DFT results

According to revPBE, AuCu3-type Pd3Mg has a volume of the conventional unit cell of 64.11 Å³, a number of atoms in the cell of 4 and a volume per atom of 16.03 Å³.

According to DFT-PBE, CoPtAsI [P3m1] has a unit cell volume of 78.76 Å³ and a number of atoms in the cell of 4.

At the AM05 level, ordered Sn0.25Si0.75 [Pmmn] shows a unit cell volume (8 atoms) of 186.1 Å³.

According to DFT-PBEsol, CdZnHg2STe3 [Amm2] has a unit cell volume of 484.0 Å³ and a number of formula units Z of 2.

At the DFT-r2SCAN level, Al3Te5 [P21/c] shows a unit cell volume of 1064 Å³ and a number of atoms in the cell of 32.

According to DFT-r2SCAN, ordered Mg0.5Hg0.5Se0.5Te0.5 [Pmm2] has a unit cell volume (4 atoms) of 124.3 Å³.

According to DFT-r2SCAN, Cr2W2O9 (chromium tungsten oxide) [Pmmn] has a cell volume of 352.8 Å³, a number of atoms in the cell of 26 and a volume per atom of 13.57 Å³.

At the DFT (LDA) level, rock salt PbTe shows a cell volume (8 atoms) of 258.8 Å³ and a volume per atom of 32.35 Å³.